Computed values

When Bi2CmTiNbO9 (space group #4) is calculated with r2SCAN, the largest magnetic moment from the spin density integrated over an atomic sphere is 6.39 μ_B, the avg. spin splitting (VBM − 1 eV to VBM) is 0.017 eV, the average spin splitting within 1 eV above the conduction band minimum is 0.010 eV and the min E(other magnetic orders) − min E(altermagnetic orders) is 0.0 meV per magnetic atom. When EuZnH4 (space group Pnma) is calculated with r2SCAN, the site-resolved magnetic moment (Eu) is 6.65 μ_B. When interstitial H in MgS (space group R3m) is calculated with HSE06, the (+/-) CTL above the VBM is 2.50 eV and the (+/-) CTL below the CBM is 2.03 eV. When CdSnZnO3(010) (space group #11) (8.8 Å thick layer) is calculated with HISS (remark: doubtful), the calculated smallest direct gap is 2.387 eV. We ran r2SCAN on SrAgZn2F8 (space group #82) and found that its magnetization M is 0.08 μ_B/atom. When Cs2XeF6 (space group #64) is calculated with r2SCAN, the calculated band-gap energy is 1.63 eV. When Ca2AsI(0001) (R-3m) grown on ThCl4(100) (I41/amd) is calculated with r2SCAN+rVV10, the work of separation per unit area is 0.64 J/m2, the minimum distance across the interface d_min is 2.88 Å and the interface dipole barrier is -0.45 eV. We ran r2SCAN with HSE06 band edges on N on S's site in Li4P2S6 (space group P-3m1) (site 6i at 0.44 0.56 0.75) and found that its number of unpaired electrons in the +2 charge state is 1, its number of unpaired electrons in the +1 charge state is 0.00, its number of unpaired electrons in the 0 charge state is 1 and its number of unpaired electrons in the -1 charge state is 0.00. When mobile holes (h⁺) in Y4Al4O11 (space group #1) is calculated with HSE06 with spin–orbit coupling, the 300 K Seebeck coefficient when doped to 1e+18 carriers per cubic centimeter is 569 μV/K, the 300 K Seebeck coefficient when doped to 1e+19 carriers per cubic centimeter is 371 μV/K, the 300 K Seebeck coefficient when doped to 1e+20 carriers per cubic centimeter is 176 μV/K and the 300 K Seebeck coefficient when doped to 1e+21 carriers per cubic centimeter is 30 μV/K. When Tl3WF6 (space group #12) is calculated with r2SCAN+U, the atomic volume is 19.2 A^3/atom. When BaCa6 (space group C2/m) is calculated with r2SCAN (remark: metallic, and in good metals electrons carry most of the heat), the ratio of bulk to shear moduli (K/G) is 1.98, the longitudinal sound velocity is 3.58 km s⁻¹, the speed of sound (transverse waves) is 1.97 km s⁻¹, the average sound velocity is 2.19 km s⁻¹, the T_D is 182 K and the minimum phonon thermal conductivity is 0.33 W/(m·K). When Y2BiSbS6 (space group #6) is calculated with r2SCAN, the atomic volume is 23.8 A^3/atom.